Computed values

At the DFT (r2SCAN) level, Ba3InAsP2 in No. 64 shows a cell volume (Z = 8) of 1868 Å³ and a volume per atom of 33.35 Å³.
At the DFT (r2SCAN) level, Ca2Mg5Ag4 in Fmmm shows a unit-cell volume of 1034 Å³, a number of formula units Z of 4 and a volume per atom of 23.49 Å³.
At the SevenNet-l3i5+D3(BJ) (machine-learned potential) level, YGaN2 in No. 12 shows a cell volume V of 293.3 Å³ and a number of formula units Z of 6.
At the DFT (r2SCAN) level, Au7Al16As in No. 225 shows a unit cell volume (Z = 4) of 1750 Å³ and a volume per atom of 18.23 Å³.
According to DFT-PBEsol, MnAu in No. 221 (remark: doubtful: the cell's symmetry or starting geometry may have kept it from a lower structure) has a cell volume V (Z = 1) of 30.88 Å³.
At the DFT (LDA) level, rock salt BaSe in No. 225 shows a unit cell volume of 276.7 Å³, a number of atoms in the cell of 8 and a volume per atom of 34.59 Å³.
At the hybrid DFT (HSE06) level, Sc2HfN3 in No. 164 shows a unit cell volume (6 atoms) of 68.19 Å³.
According to MACE-MPA-0 (machine-learned potential), Ta4WC5 in No. 166 has a unit cell volume (hexagonal axes) of 331.2 Å³ and a number of formula units Z of 3.
According to DFT (r2SCAN), Bi3Ta4SbO16 in P2/c has a conventional cell volume of 663.8 Å³, a number of formula units Z of 2 and a volume per atom of 13.83 Å³.
At the DFT (r2SCAN) level, NaAgAs2 in No. 33 shows a unit-cell volume (Z = 4) of 360.5 Å³.
According to HSE06+D3(BJ), Re2MoS5Se in No. 8 has a unit cell volume of 307.2 Å³ and a number of formula units Z of 2.
According to hybrid DFT (HSE06), rhombohedral BiFeO3 in No. 161 has a unit cell volume (hexagonal axes) of 376.5 Å³, a number of atoms in the cell of 30 and a volume per atom of 12.55 Å³.
According to DFT (r2SCAN), Mn7Fe2Co3Ni6 in No. 123 has a volume of the conventional unit cell (Z = 1) of 218.9 Å³.
At the BEEF-vdW level, Mo3S2Se4 in P-3m1 shows a unit cell volume (9 atoms) of 191.1 Å³.
According to DFT (r2SCAN), KNaPtAs2 in No. 2 has a volume of the conventional unit cell (Z = 2) of 218.2 Å³.
According to DFT (r2SCAN), CaLa in P4/nmm has a unit cell volume of 161.6 Å³, a number of formula units Z of 2 and a volume per atom of 40.40 Å³.
At the rVV10 level, Ti2Re2S3Te5 in No. 156 shows a unit cell volume of 289.1 Å³ and a number of formula units Z of 1.
According to hybrid DFT (HSE06), monoclinic NaSbS2 has a volume of the unit cell (Z = 4) of 393.4 Å³.
According to SOGGA, MgAgSn in No. 194 has a conventional cell volume (Z = 2) of 123.4 Å³.
According to DFT-PBEsol, NbPd in Pmma has a unit cell volume (Z = 2) of 63.20 Å³.
At the DFT (r2SCAN) level, BaCrS2 in No. 129 shows a unit cell volume (8 atoms) of 195.0 Å³ and a volume per atom of 24.38 Å³.
At the SCAN+rVV10 level, ZrTiTa12W2 in No. 202 shows a unit cell volume (64 atoms) of 1134 Å³.
At the PET-OMat-S (machine-learned potential) level, TiW in R-3m shows a unit cell volume (hexagonal axes) of 99.73 Å³ and a number of atoms in the cell of 6.
At the GFN1-xTB (tight binding) level, Ga4NPAs2 in No. 39 shows a cell volume V (32 atoms) of 649.7 Å³.
According to DFT (LDA), Pb2ZrTiO6 in Amm2 has a unit cell volume (20 atoms) of 261.7 Å³ and a volume per atom of 13.09 Å³.
At the RPBE level, VMnZn in No. 40 shows a cell volume V (Z = 8) of 322.2 Å³.
According to PBE+D3(BJ), HfSnPtSe6 in P3m1 has a volume of the conventional unit cell (Z = 1) of 210.1 Å³.
At the DFT (r2SCAN) level, Pd5Ag2ZnSn2 in No. 87 shows a cell volume of 648.0 Å³, a number of formula units Z of 4 and a volume per atom of 16.20 Å³.
At the DFT-PBEsol level, Mo2Rh in No. 225 shows a cell volume V of 207.3 Å³ and a number of formula units Z of 4.
According to PET-OMat-S (machine-learned potential), Ga2NP in No. 156 has a unit cell volume (Z = 1) of 64.50 Å³.
According to DFT-PBEsol, ordered ZnS0.5Te0.5 in No. 115 has a conventional cell volume of 93.00 Å³ and a number of atoms in the cell of 4.
At the DFT (r2SCAN) level, Nb8Ni in No. 139 shows a unit cell volume of 309.8 Å³ and a number of formula units Z of 2.